Calculated properties

At the r2SCAN+D4 level, Pt2TeI2 [I-4m2] shows a cell volume V (Z = 2) of 305.2 Å³.
According to r2SCAN, Fe5Ni6Ga [P-3m1, No. 164] has a volume of the unit cell (Z = 1) of 136.3 Å³.